DFT-r2SCAN run on MnFe2Pd3Ni6 (space group Pmm2) (remark: another spin order may be lower) finished: total magnetic moment = 15.63 μB/formula unit
DFT-r2SCAN run on ScRh2Pb (space group No. 139) finished: magnetic moment = 0.00 μB/formula unit
DFT-r2SCAN run on LaCu2Ag3H2 (space group No. 65) finished: total spin moment = 0.00 μB/formula unit
DFT-PBE run on iron(III) niobate (FeNbO4) (space group No. 65) finished: total spin moment = 0.00 μB per formula unit